Calculated properties

## triclinic Ca2CoIrO6 (P-1, no. 2)
r2SCAN+U results
remark: has imaginary modes; without LO-TO splitting
highest-frequency Γ mode without LO–TO splitting: 728 cm⁻¹

## Ca3Mg3Zn2 (P-62m)
r2SCAN results
bulk elastic modulus: 32 GPa

## CdPb4Se3Te2 (Cm)
HSE06 results
calculated lowest direct bandgap: 1.298 eV

## tetragonal RbKEu2As2 (P4mm, no. 99)
r2SCAN+rVV10 results
magnetic polarization J: 0.75 T

## NbCuSi (Pnma), (210) surface
r2SCAN results
work function: 4.7 eV

## orthorhombic Ca2CuHfSe5 (Cmc21, no. 36)
r2SCAN results
heat of formation: -1.5 eV per atom

## hexagonal BaSrNi4Si2 (P-6m2, no. 187)
r2SCAN results
remark: metallic, and in good metals electrons carry most of the heat
Pugh ratio (K/G): 2.53
P-wave velocity V_P: 4.76 km s⁻¹
S-wave velocity V_S: 2.42 km s⁻¹
mean sound velocity v_m: 2.71 km s⁻¹
Debye characteristic temperature: 303 K
amorphous limit of the lattice thermal conductivity: 0.75 W/mK

## tetragonal FeCo5 (P4/mmm, no. 123)
r2SCAN results
CIELAB lightness: 83
CIELAB a*: 0.00
CIELAB yellow-blue coordinate b*: 5
chroma in the CIE L*a*b* colour space: 5

## trigonal Ti3Rh2Zn (P-3m1, no. 164)
r2SCAN results
reflectivity at 450 nm: 48 %
reflectivity at 550 nm: 48 %
reflectivity at 633 nm: 56 %
reflectivity at 650 nm: 57 %

## tetragonal MgMo2Si2 (P4/mbm, no. 127)
PBEsol results
volume: 14 Å3/atom

## orthorhombic Y2Pt2Sn (Cmmm, no. 65)
r2SCAN results
⟨ε_2^inter⟩ (800–2500 nm): 23

## cubic Si4C3Ge (P-43m, no. 215), -1.5% (001) biaxial strain
LDA results
volume: 12 Å3/atom

## orthorhombic LaInO3(110) with a hexagonal Ti2AlN(0001) overlayer
r2SCAN+rVV10 with HSE06 band edges results
remark: this method failed a lab check: a barrier's change between two metals on one substrate
barrier height Φ_Bn: 1.00 eV
barrier height Φ_Bp: 3.35 eV

## orthorhombic BAl3P3As (Pmm2, no. 25)
HSE06 results
calculated band gap E_g: 1.6 eV

## triclinic Tl2SiS3 (P-1, no. 2)
r2SCAN+rVV10 results
closest Si–S contact distance: 2.08 Å
closest Tl–S contact distance: 2.98 Å

## orthorhombic Ag2SbTe (Amm2, no. 38)
r2SCAN results
bandwidth of hyperbolic dispersion: 0.00 eV
⟨ε_2^inter⟩ (800–2500 nm): 26

## orthorhombic Sr2HfTe4 (Pbam, no. 55)
r2SCAN+rVV10 shifted to the HSE06 gap results
refractive index at 589 nm for light polarized along a: 3.35
index of refraction along b at a wavelength of 589 nm: 3.39
c-axis refractive index at 589 nm: 3.14

## cubic Cu3Ga (Fm-3m, no. 225)
r2SCAN results
heat of formation: -0.1 eV per atom

## tetragonal In2SiPo (I-42d, no. 122), (102) facet
r2SCAN+rVV10 results
surface energy γ: 0.6 J/m2

## Ag3WO3F3 (R3), electrons
r2SCAN with spin–orbit coupling results
peak relaxation-time-normalized power factor at 300 K: 3.7 ×10¹⁰ W/(m K² s)
peak relaxation-time-normalized power factor at 600 K: 10 ×10¹⁰ W/(m K² s)
peak relaxation-time-normalized power factor at 900 K: 19 ×10¹⁰ W/(m K² s)

## hexagonal Sc6NiSe2 (P-62m, no. 189)
r2SCAN results
magnetic polarization J: 0.089 T
spin polarization of the density of states at the Fermi level: -18 %

## Zr2Ir2Al (Immm)
r2SCAN results
heat of formation: -0.9 eV per atom

## monoclinic C6H6Au2N4Sn (C2/c, no. 15)
r2SCAN+rVV10 results
Pugh ratio (K/G): 2.45
P-wave velocity V_P: 2.74 km s⁻¹
S-wave velocity V_S: 1.41 km s⁻¹
mean sound velocity v_m: 1.58 km s⁻¹
Debye characteristic temperature: 190 K
amorphous limit of the lattice thermal conductivity: 0.50 W/mK

## monoclinic indium tribromide (C2/m, no. 12)
r2SCAN+rVV10 results
5s orbital population per In atom (occupied states): 0.9
centre of gravity of the occupied In 5s states with respect to the top of the valence band: -5.43 eV
5p orbital population per In atom (occupied states): 1.5
4p orbital population per Br atom (occupied states): 5.3
centre of gravity of the occupied Br 4p states with respect to the top of the valence band: -1.37 eV